KTl2SeF [P21/m] / r²SCAN+rVV10 / energy above hull: 87 meV/atom / cohesive energy: 3.20 eV/atom / density: 6.58 g/cm³ / formation energy with spin-orbit coupling: -1.312 eV/atom